DFT results

Calculations on TlTbCdCl₆ (thallium terbium cadmium chloride) in P3̄1c with r2SCAN+rVV10 (remark: 4f levels left out) yield an energy above hull of 44 meV/atom, a density of 4.19 g/cm³ and a formation energy with spin-orbit coupling of -1.915 eV/atom.